{"formula": "C15 LaRh2", "sg": "Fd-3m, no. 227", "case": "Rh-site Au (AuRh), 1 in 16", "xc": "PBEsol", "substitutional energy [eV]": -0.1}